SbAsF6 (Fdd2, no. 43) by r²SCAN → net moment per formula unit 0.00 μB
CoRuGeSi (Pmn2_1, no. 31) by GGA-PBE (remark: another spin order may be lower) → net moment per formula unit 0.71 μB
Sc5GaS4 (I4/m, no. 87) by r²SCAN → net moment per formula unit 0.00 μB
Cd2MnS3 (P63mc) by r²SCANh (remark: not the ground state) → magnetic moment per formula unit 5.00 μB
Mn2GeO4 (P-42m, no. 111) by r²SCAN → M_tot 0.00 μB per formula unit
Co5Ag3 (Pmm2) by r²SCAN (remark: another spin order may be lower) → total magnetic moment 9.50 μB per formula unit
Ti2Co4Al3 (P-3m1, no. 164) by vdW-DF-cx+SOC → total magnetic moment 1.55 μB per formula unit
Cs5I4Br (Cmmm) by HSE → total magnetic moment 0.00 μB/formula unit
Sr2ZnWO6 (C2/m, no. 12) by r²SCAN → total magnetic moment 0.00 μB/formula unit
NaMoGa2F6 (Fm-3m, no. 225) by GGA-PBEsol (remark: another spin order may be lower) → total magnetic moment per formula unit 3.0 μB
LuB3O6 (Cc, no. 9) by GGA-PBE → net magnetic moment 0.00 μB/formula unit
Lu2MgNi9 (R3m, no. 160) by r²SCAN → net moment 2.68 μB/formula unit
Tl2Hg3S4 (C2/c, no. 15) by r²SCAN+rVV10 → total magnetic moment per formula unit 0.00 μB
Y3Ni (Pnma) by r²SCAN → magnetic moment 0.71 μB per formula unit
Bi16HfZr7O40 (Cm, no. 8) by r²SCANh → total magnetic moment per formula unit 0.00 μB
Ag2Be17S18 (P-4m2) by HSE → net magnetic moment 0.00 μB per formula unit